Computed values

BiPtGaO₆ [P3̄1c, no. 163]
functional: r2SCAN
resistivity–mean free path product along the worst axis: 118 ×10⁻¹⁶ Ω m²

C₈H₈N₂O₄S₂ [P2₁/c, no. 14]
functional: r2SCAN+rVV10 shifted to the HSE06 gap
photon energy hν at the 1 per micron onset of direct absorption: 4.03 eV
computed energy difference ΔE (absorption onset minus band gap): 0.09 eV
photon energy hν at the 10 per micron onset of direct absorption: 4.72 eV
direct contribution to the absorption coefficient at 589 nm: 0.00 per μm
theoretical maximum power conversion efficiency of a 0.5 μm thick solar cell from direct absorption: 0.0 %

Ni₂PtAl [I4̄m2, no. 119]
functional: r2SCAN
mean atomic volume: 12.4 A^3/atom

Ga₂AlP₂As [Imm2, no. 44], +1% biaxial strain in the (010) plane
functional: GFN1-xTB (tight binding)
mean atomic volume: 22.6 A^3/atom

YPdCdGe₂ [F222, no. 22]
functional: PBEsol
mean atomic volume: 18.9 A^3/atom

V₅Fe₄P₄ [I4/m, no. 87]
functional: r2SCAN
net magnetization: 0.91 Bohr magnetons per atom

SrScPO [Pmc21]
functional: r2SCAN
remark: signs depend on the cell's orientation
SHG coefficient d33: -28.0 pm/V
SHG coefficient d32: -5.12 pm/V
SHG coefficient d31: 0.09 pm/V

Zr₃AlC₂ MAX phase [P6₃/mmc, no. 194], (101̄0) slab, top layer ZrC, then ZrC
functional: r2SCAN
work function Φ: 3.92 eV

Bi(011̄2) on Zn₂SiO₄(112̄0)
functional: r2SCAN+rVV10 with HSE06 band edges
remark: this method failed a lab check: a barrier's change between two metals on one substrate
n-type Schottky barrier height: 1.33 eV
p-type Schottky barrier height: 3.52 eV

Al₃BC₃ [R3̄m, no. 166], random alloy
functional: HSE06
remark: The cell didn't keep the structure that is given, since its atoms lie 0.30 Å (rms) from their sites, so its values are those of a distorted form
computed band gap: 1.99 eV

CaPdGa₆ [P4/mmm, no. 123]
functional: r2SCAN
remark: doubtful
lowest zone-center optical phonon frequency (negative if imaginary): 48.66 cm-1

Sr₃Rh₂Zn₂ [Pbcm, no. 57]
functional: r2SCAN
mean atomic volume: 24.7 A^3/atom